Simulation summary

With r2SCAN, we obtain for ThBC (space group P4122) an atomic volume of 15.2 Å³/atom.